Simulation summary

formula; symmetry; method; energy gap E_g from HSE06 with spin-orbit interaction [eV]; E_inv (HSE06, negative for inverted bands) [eV]; HSE06 topological band gap [eV]
KCuSe2; Pnma; HSE06 with spin-orbit coupling; 0.00; -0.30; 0.00
CaSnBi2; I-42d; HSE06 with spin-orbit coupling; 0.08; -0.23; 0.08